When bilayer Li2WS4 is calculated with r²SCAN+rVV10 (remark: this method failed a lab check: work of separation), the separation work is 0.145 J m⁻².

We ran r²SCAN+rVV10 on a lanthanum oxide (0001) [P-3m1]/SrMg2Sb2(0001) [P-3m1] stack and found that its interface separation energy is 1.14 J m⁻², its minimum interfacial distance is 1.99 Å and its interface dipole is -1.36 eV.

When a nickel(II) sulfide (10-11) [R3m]/CaGa2As2(10-14) [R-3m] stack is calculated with r²SCAN+rVV10 (remark: this method failed a lab check: work of separation), the interface separation energy is 0.810 J m⁻².

When a cadmium cyanamide (01-12) [R-3m]/tungsten trioxide (001) [P4/nmm] stack is calculated with r²SCAN+rVV10, the interface separation energy is 0.417 J m⁻², the minimum interfacial distance is 2.34 Å and the interface dipole is -1.10 eV.

We ran r²SCAN+rVV10 on a lead(100) [Fm-3m]/silicon disulfide (010) [Ibam] stack (remark: this method failed a lab check: work of separation) and found that its interface separation energy is 0.211 J m⁻².

We ran r²SCAN+rVV10 on a BaNb7O9(001) [P4/mmm]/ScPdSb(100) [F-43m] stack (remark: this method failed a lab check: work of separation) and found that its interface separation energy is 0.95 J m⁻².

When an indium(101) coating on titanium dioxide (001) (anatase type) is calculated with r²SCAN+rVV10 (remark: this method failed a lab check: a work of adhesion's change between two substrates), the work of interfacial separation per unit area is 0.67 J m⁻², the adhesion work (no more than twice the surface energy of the metal) is 0.67 J m⁻² and the equilibrium wetting angle θeq is 72 °.

We ran r²SCAN+rVV10 on a Zr9S2(110) [I4_1/amd]/ditantalum boride (101) [I4/mcm] stack and found that its interface separation energy is 4.33 J m⁻², its minimum interfacial distance is 2.36 Å and its junction contact potential is -0.160 eV.

When P-3m1 Rb2PtC2(10-10) on F-43m BP(110) is calculated with r²SCAN+rVV10, the interface separation energy is 0.41 J m⁻², the minimum interfacial distance is 3.35 Å and the interface dipole is -2.75 eV.

We ran r²SCAN+rVV10 on a Co2FeGa(110) [Fm-3m]/bismuth sulfide (100) [Pnma] stack (remark: this method failed a lab check: work of separation) and found that its interface separation energy is 1.78 J m⁻².

When a niobium diselenide (0001) [P6_3/mmc]/yttrium orthosilicate (10-1) [C2/c] stack is calculated with r²SCAN+rVV10 (remark: this method failed a lab check: work of separation), the interface separation energy is 0.37 J m⁻².

We ran r²SCAN+rVV10 on an yttrium scandate (110) [Pnma]/antimony telluride (0001) [R-3m] stack and found that its interface separation energy is 0.35 J m⁻², its minimum interfacial distance is 3.08 Å and its interface dipole is -0.23 eV.

When a dicobalt boride (110) [I4/mcm]/Sb2TeSe2(0001) [R3m] stack is calculated with r²SCAN+rVV10 (remark: this method failed a lab check: work of separation), the interface separation energy is 1.88 J m⁻².

When a Ta4AlC3(0001) [P6_3/mmc]/magnesium diboride (0001) [P6/mmm] stack is calculated with r²SCAN+rVV10, the interface separation energy is 7.69 J m⁻², the minimum interfacial distance is 2.46 Å and the junction contact potential is -1.09 eV.

When a BaNb7O9(001) [P4/mmm]/Ba3TiS5(001) [I4/mcm] stack is calculated with r²SCAN+rVV10 (remark: this method failed a lab check: work of separation), the interface separation energy is 0.954 J m⁻².

When Cmcm YGe(001) on Fm-3m Cu(110), fit 4 is calculated with r²SCAN+rVV10, the interface separation energy is 2.44 J m⁻², the minimum interfacial distance is 2.29 Å and the junction contact potential is -1.21 eV.

When an iron(II) fluoride (101) [P4_2/mnm]/titanium dioxide (100) [P4_2/mnm] stack is calculated with r²SCAN+rVV10, the interface separation energy is 1.71 J m⁻², the minimum interfacial distance is 1.94 Å and the interface dipole is -1.22 eV.

When a CaCd2Sb2(0001) [P-3m1]/PZT 50/50 (110) [I4mm] [perovskite (100)] stack is calculated with r²SCAN+rVV10, the interface separation energy is 0.81 J m⁻², the minimum interfacial distance is 2.32 Å and the interface dipole is 0.83 eV.

When a cadmium germanium arsenide (110) [I-42d]/holmium nitride (100) [Fm-3m] stack is calculated with r²SCAN+rVV10, the interface separation energy is 0.74 J m⁻², the minimum interfacial distance is 1.92 Å and the interface dipole is 1.29 eV.

When Fm-3m ZrB12(110) on Im-3m Cs(110) is calculated with r²SCAN+rVV10, the interface separation energy is 1.20 J m⁻², the minimum interfacial distance is 3.14 Å and the junction contact potential is 3.02 eV.

When a MnPd(001) [P4/mmm]/magnesium oxide (100) [Fm-3m] stack is calculated with r²SCAN+rVV10 (remark: this method failed a lab check: work of separation), the interface separation energy is 1.27 J m⁻².

When a Ti2AlC(0001) [P6_3/mmc]/NiSi3P4(102) [I-42m] stack is calculated with r²SCAN+rVV10 (remark: this method failed a lab check: work of separation), the interface separation energy is 3.67 J m⁻².

When a nickel(111) [Fm-3m]/aluminum nitride (0001)A [P6_3mc] stack is calculated with r²SCAN+rVV10 (remark: this method failed a lab check: work of separation), the interface separation energy is 3.25 J m⁻².

We ran r²SCAN+rVV10 on a niobium(110) coating on TaN-terminated ε-Fe2N-structured ditantalum nitride (11−21) and found that its work of interfacial separation per unit area is 4.21 J m⁻², its adhesion work (no more than twice the surface energy of the metal) is 4.21 J m⁻², its equilibrium wetting angle θeq is 46 ° and its film–substrate separation is 2.19 Å.

We ran r²SCAN+rVV10 on I41/a CaMoO4(101) on Pnma Ca2SiO4(110) and found that its interface separation energy is 1.05 J m⁻², its minimum interfacial distance is 2.24 Å and its interface dipole is 1.06 eV.

We ran r²SCAN+rVV10 on Rh(001) on HfO2(110) (polar orthorhombic hafnia structure) (remark: this method failed a lab check: a work of adhesion's change between two substrates) and found that its work of interfacial separation per unit area is 1.83 J m⁻², its adhesion work (no more than twice the surface energy of the metal) is 1.83 J m⁻² and its equilibrium wetting angle θeq is 114 °.

We ran r²SCAN+rVV10 on a Mo3Ga(100) [Pm-3n]/rubidium trisulfide (010) [Cmc2_1] stack (remark: this method failed a lab check: work of separation) and found that its interface separation energy is 2.64 J m⁻².

We ran r²SCAN+rVV10 on Pm-3m Sr3BiN(110) on Fm-3m CaF2(110) and found that its interface separation energy is 0.69 J m⁻², its minimum interfacial distance is 2.48 Å and its interface dipole is 0.24 eV.

When a zinc(0001) coating on Al-terminated 211 MAX-structured vanadium aluminum carbide (0001) is calculated with r²SCAN+rVV10, the work of interfacial separation per unit area is 1.56 J m⁻², the adhesion work (no more than twice the surface energy of the metal) is 1.15 J m⁻², the equilibrium wetting angle θeq is 0 ° and the film–substrate separation is 2.46 Å.

When I4/mmm MoSi2(110) on P63/mmc AlTi4N3(0001) is calculated with r²SCAN+rVV10, the interface separation energy is 4.97 J m⁻², the minimum interfacial distance is 2.47 Å and the junction contact potential is -0.709 eV.

When a tin monoxide (001) [P4/nmm]/copper zinc germanium selenide (001) [I-42m] stack is calculated with r²SCAN+rVV10, the interface separation energy is 0.617 J m⁻², the minimum interfacial distance is 2.63 Å and the interface dipole is -0.531 eV.

We ran r²SCAN+rVV10 on Pm-3m LaB6(111) on Cm InGa3N4(010) [wurtzite (11-20)] (remark: this method failed a lab check: work of separation) and found that its interface separation energy is 1.68 J m⁻².